First-principles data

Crystal	Space group	System	Method	Result
LaYO3	P3m1	at 1.5 GPa	DFT (PBEsol)	a 3.771 Å; cell parameter along the c axis 5.871 Å; mass density 6.335 g cm⁻³; average nearest-neighbor distance 2.302 Å; d_min(Y–first shell) 2.198 Å; maximum distance from Y to its first-shell neighbors 2.222 Å
RaBe3O4	P1	-	r²SCAN+rVV10	volume 11.5 A^3/atom
ordered Hg0.5Cd1.5PI	P2_1	temperature: 300	PET-MAD, anharmonic (SCPH) (on a structure that the potential relaxed and DFT didn't)	static frequency of the softest supercell mode at 300 K from SCPH with an MLIP 19 cm^-1; SCPH static frequency of the lowest cell-doubling phonon at 300 K with an MLIP 19 cm^-1; static SCPH frequency of the lowest zone-center optical mode (when polar) at 300 K using an MLIP 23 cm^-1; anharmonicity measure σ^A at 300 K (SCPH, MLIP) 0.29; F_vib(300 K, SCPH, MLIP) -61.8 meV atom⁻¹; onset temperature of phonon stability (SCPH, ML potential) 0.0 K
Na3TlI4	I4/mmm	-	r²SCAN+rVV10	mass density 4.54 g cm⁻³; energy relative to competing phases 31 meV atom⁻¹; E_coh 2.70 eV atom⁻¹